| Compound | Space group | System | measured | Functional | Remark | Result |
|---|---|---|---|---|---|---|
| NiAl4 | I4/mmm | - | - | PBEsol+DMFT | - | Sommerfeld coefficient γ 3.970 mJ/(mol K²) |
| Y4PdPt3 | Pmm2 | - | - | r2SCAN | - | energy above the ground-state hull 9 meV per atom; cohesive energy per atom 5.95 eV/atom; D(EF) 0.67 per eV per atom; band value of the electronic specific heat coefficient 12.64 mJ/(mol K²); crystal density 9.80 g cm⁻³; SOC-corrected formation energy -1.217 eV/atom |
| Nb2Zn | I4/mcm | - | - | PBEsol+DMFT | - | Sommerfeld coefficient γ 6.411 mJ/(mol K²) |
| YN | P6_3/mmc | - | YN (Fm-3m): standard entropy = 37.7 J/(mol K) (298 K) | r2SCAN | - | vibrational contribution to the entropy at 50 K 2.2 J/(mol K); vibrational contribution to the entropy at 100 K 9.4 J/(mol K); vibrational contribution to the entropy at 200 K 26.8 J/(mol K); vibrational contribution to the entropy at 298 K 41.6 J/(mol K); vibrational contribution to the entropy at 600 K 72.8 J/(mol K); vibrational contribution to the entropy at 1000 K 97.4 J/(mol K) |
| LaPtPdGa2 | P4/nmm | - | - | PBEsol+DMFT | - | Sommerfeld coefficient γ 7.935 mJ/(mol K²) |
| amorphous 89SiO2-11CaO (mol%) | - | - | - | r2SCAN+rVV10 | a learned potential made the glass | vibrational entropy at 300 K 1.78 k_B per atom; E_ZPE 101 meV per atom |
| Hf2Rh4Pt2B | I4/mmm | - | - | r2SCAN | - | energy above the ground-state hull 0.0 meV per atom; cohesive energy per atom 6.77 eV/atom; D(EF) 0.55 per eV per atom; band value of the electronic specific heat coefficient 11.61 mJ/(mol K²); crystal density 14.87 g cm⁻³; SOC-corrected formation energy -0.975 eV/atom |
| MoAl | P4/nmm | - | - | r2SCAN | - | lowest optical-branch frequency at the BZ center (negative for an imaginary mode) 204.2 1/cm; orientation-averaged linear thermal expansion coefficient αL(300 K) 7.256 10⁻⁶/K; thermodynamic Grüneisen parameter γth at 300 K 1.584; heat capacity Cp at 300 K 45.56 J/(mol K); entropy at 298.15 K 49.18 J/(mol K) |
| NbV4Ga3 | P4/mmm | double counting: fixed, bands: r2scan, kelvin: 600 | - | r2SCAN+DMFT at 600 K with a fixed double counting | - | relative DMFT spectral weight of the magnetic ions at the poorer gap edge (taken as 0 for no gap or a gap set by a wide band) 0.00 %; electronic heat capacity coefficient by DMFT 31.2 mJ/(mol K²) |
| CrRu4 | I4/m | - | - | PBEsol+DMFT | - | Sommerfeld coefficient γ 18.495 mJ/(mol K²) |
| La2Pt4GeSi3 | P-4m2 | - | - | r2SCAN | - | energy above the ground-state hull 7 meV per atom; cohesive energy per atom 5.99 eV/atom; D(EF) 0.48 per eV per atom; band value of the electronic specific heat coefficient 11.2 mJ/(mol K²); crystal density 10.87 g cm⁻³; SOC-corrected formation energy -1.133 eV/atom |
| CuZn2AlSe4 | I-42m | - | - | r2SCAN | - | vibrational contribution to the entropy at 50 K 35.2 J/(mol K); vibrational contribution to the entropy at 100 K 100.0 J/(mol K); vibrational contribution to the entropy at 200 K 204.8 J/(mol K); vibrational contribution to the entropy at 298 K 276.8 J/(mol K); vibrational contribution to the entropy at 600 K 411.2 J/(mol K); vibrational contribution to the entropy at 1000 K 512.0 J/(mol K) |